Calculated properties

1. NbS (P-6m2, No. 187): PET-OMAD-S (machine-learned potential) unit cell volume 30.36 Å³, number of formula units Z 1, volume per atom 15.18 Å³
2. RbIn2BiI6 (R3): PET-MAD-S 1.6 (machine-learned potential) unit cell volume (hexagonal axes, 30 atoms) 1442 Å³
3. L10 PdAu: PW91 unit cell volume 33.30 Å³, number of formula units Z 1
4. Hf₄CO (P2₁/c, No. 14): r2SCAN+rVV10 unit cell volume (12 atoms) 186.8 Å³, volume per atom 15.57 Å³
5. CsTlMnCl4 (P21/m): r2SCAN+U+rVV10 unit cell volume 428.3 Å³, number of atoms in the cell 14
6. Ba₂CuSi (Pmmn, No. 59): DFT-r2SCAN unit cell volume 246.5 Å³, number of formula units Z 2, volume per atom 30.81 Å³
7. Cs₂Mn₃Cl₈ (C2/m, No. 12): r2SCAN+U+rVV10 unit cell volume (26 atoms) 783.9 Å³
8. C₂₄H₂₈O₁₁S₂ (C2, No. 5): r2SCAN+rVV10 unit cell volume 1249 Å³, number of formula units Z 2, volume per atom 9.610 Å³
9. Si₅Ge₂CSn₂ (Imm2, No. 44): PET-MAD-S 1.6 (machine-learned potential) unit cell volume 418.0 Å³, number of formula units Z 2, volume per atom 20.90 Å³
10. SrCaNCl (R-3m, No. 166): DFT-HSE06 unit cell volume (hexagonal axes, Z = 6) 503.9 Å³
11. La2Ti2O7 (P21): DFT-PBEsol unit cell volume 549.1 Å³, number of atoms in the cell 44
12. AgNb₂Se₄ (Cmcm, No. 63): DFT-r2SCAN unit cell volume (56 atoms) 1287 Å³
13. NiAl₃ (C2/m, No. 12): DFT-r2SCAN unit cell volume 466.9 Å³, number of atoms in the cell 32, volume per atom 14.59 Å³
14. LiNiGa₂ (Fm-3m, No. 225): DFT-r2SCAN unit cell volume (16 atoms) 199.0 Å³
15. Sr₃ScP₃ (P2₁/c, No. 14): r2SCAN+rVV10 unit cell volume 806.7 Å³, number of formula units Z 4, volume per atom 28.81 Å³
16. Hf₃TiO₈ (P-4m2, No. 115): DFT-PBEsol unit cell volume (12 atoms) 126.3 Å³